Calculated properties

crystal & space group & theory & remark & highest magnetic moment on any atom [μB] & saturation magnetic polarisation Js [T] & absolute spin polarisation at the Fermi level [%] & lowest energy among non-FM spin configurations, referenced to FM [meV per magnetic atom] \\
\hline
Ni15HfGe4 & P4/mmm & r2SCAN & the magnetic order is undecided & 0.06 & 0.02 & 25 & 0.0 \\